According to r²SCAN, orthorhombic BaCuBS3 (#62) has a cell volume V of 527.0 Å³, a number of atoms in the cell of 24 and a volume per atom of 21.96 Å³.
According to PET-OMAD-S (machine-learned potential), monoclinic strontium lead niobium sulfide (Sr3Pb3Nb4S16) (#12) has a cell volume V (52 atoms) of 1371 Å³.
At the r²SCAN level, KSrLaWO6 (P42/nnm) shows a cell volume V of 605.6 Å³ and a number of atoms in the cell of 40.
At the PET-OMat-S (machine-learned potential) level, monoclinic OsTeSe (#10) shows a cell volume V (6 atoms) of 129.0 Å³ and a volume per atom of 21.50 Å³.
According to MACE-MPA-0 (machine-learned potential), monoclinic Ir-Ni-Ru-Cu compound IrNi2RuCu2 (#12) has a cell volume V (24 atoms) of 300.3 Å³.
According to r²SCAN+rVV10, tetragonal CuGeP2 (#115) has a cell volume V of 73.24 Å³ and a number of atoms in the cell of 4.
At the r²SCAN level, trigonal tantalum niobium molybdenum carbide (Ta2NbMo3C3) (#156) shows a cell volume V of 118.4 Å³ and a number of formula units Z of 1.
According to HSE, tetragonal strontium hafnium selenide (Sr2HfSe4) (#139) has a cell volume V (Z = 2) of 412.9 Å³.
At the HSE level, scheelite-type PrAsO4 shows a cell volume V (Z = 4) of 310.8 Å³ and a volume per atom of 12.95 Å³.
According to PBE+U, hexagonal manganese bismuth chloride (Mn2BiCl) (#187) has a cell volume V of 105.3 Å³, a number of atoms in the cell of 4 and a volume per atom of 26.32 Å³.
At the r²SCAN+U level, trigonal TlCr(SO4)2 (#147) shows a cell volume V (12 atoms) of 166.8 Å³ and a volume per atom of 13.90 Å³.
According to r²SCAN, Ce2Co15Al2 (R-3m) has a cell volume V (hexagonal axes) of 741.0 Å³ and a number of formula units Z of 3.
At the r²SCAN level, AuTaS2 (P-6m2) shows a cell volume V (4 atoms) of 74.24 Å³ and a volume per atom of 18.56 Å³.
At the r²SCAN+U level, CoSbOF5 (P2/c) shows a cell volume V (Z = 2) of 206.6 Å³.
According to r²SCAN, Zn8TeSe7 (P-4m2) has a cell volume V of 374.7 Å³ and a number of formula units Z of 1.
According to GGA-PBE, fluorite-type SrF2 has a cell volume V (12 atoms) of 201.5 Å³.